Simulation summary

According to r²SCAN, tetragonal CoGeIrTi in I4̄m2 (+1% [001] uniaxial strain) has a volume of 13 Å³ per atom.
At the GGA-PBEsol level, tetragonal Cu₂NiW in I4/mmm shows a lowest optical phonon at the zone centre (negative if imaginary) of 154.9 cm⁻¹.